DFT results

formula & space group & system & functional & refractive index at 589 nm with excitons \\
\hline
Ga$_4$AlBN$_6$ & R3, #146 & at 8 GPa & HSE06+BSE & 2.362 \\
ordered Mg$_{0.5}$Hg$_{0.5}$S & R-3m, #166 & - & HSE06+BSE & 2.706 \\